Computed values

| Compound | Space group | Method | Magnetic moment [μB/formula unit] |
|---|---|---|---|
| Cs3Mn2Br8 | No. 166 | r²SCAN+U+rVV10 | 9.00 |